First-principles data

Compound  Space group  Method  Result
Zn3Ge2Te5  R3m  r2SCAN with independent particles and HSE06's gap, at long wavelengths  long-wave birefringence by independent particles 0.343; long-wave refractive index by independent particles 3.73
Pb4La2O7  P-1  r2SCAN with independent particles and HSE06's gap, at long wavelengths  long-wave birefringence by independent particles 0.074; long-wave refractive index by independent particles 2.14
Sr2CuGaO3S  P4/nmm  an independent-particle absorption spectrum (r2SCAN, shifted to HSE06's gap)  long-wave birefringence by independent particles 0.000; long-wave refractive index by independent particles 2.16; electronic permittivity by independent particles 4.66; calculated height of the onset of absorption above the band gap 0.16 eV
monoclinic Cu2GeS3  -  an independent-particle absorption spectrum (r2SCAN, shifted to HSE06's gap)  long-wave birefringence by independent particles 0.117; spread of the onset of absorption between polarisations 0.12 eV; long-wave refractive index by independent particles 3.08; electronic permittivity by independent particles 9.47; calculated height of the onset of absorption above the band gap 0.05 eV